Computed values

TlSrGeCl5 in C2/c | r2SCAN+rVV10 | field gradient Vzz (Tl): 7.85 ×10²¹ V/m² | field gradient's asymmetry (Tl): 0.68 | field gradient Vzz (Sr): 6.04 ×10²¹ V/m² | field gradient's asymmetry (Sr): 0.78 | quadrupole coupling size (Sr): 44.5 MHz | highest NQR line (Sr): 7.05 MHz
KSr(CO3)F in P-6m2 | r2SCAN meta-GGA | elastic constant (C11): 91.2 GPa | elastic constant (C12): 41.4 GPa | elastic constant (C13): 18.9 GPa | elastic constant (C33): 109 GPa | elastic constant (C44): 16.1 GPa
Rb4La3SbS8 in R-3m | r2SCAN+rVV10 | electron effective mass: 0.80 electron masses
Tl5Te2Cl in I4/mcm | r2SCAN + SOC | valence spin splitting: 0.00 meV | valence spin splitting coefficient α: 0.00 eV Å | conduction spin splitting: 0.00 meV | conduction spin splitting coefficient α: 0.00 eV Å
HfTi3Cu2 in P4mm | r2SCAN meta-GGA | nearest neighbours (Ti–Cu): 2.65 Å | nearest neighbours (Hf–Cu): 2.86 Å
C10H18Cu2N4O10 in P-1, (01-1) surface, ending in H over H, half a plane of H and N | r2SCAN+rVV10 | surface energy: 0.25 J/m²
ordered CuBSe0.5S1.5 in C2, Mg(Cu) | HSE06 hybrid DFT | transition level above valence band (+1/-1): 2.18 eV | transition level below conduction band (+1/-1): 0.39 eV
CdMg3ZnS2Te3 in Cm | GGA-PBEsol | formation energy: -0.78 eV per atom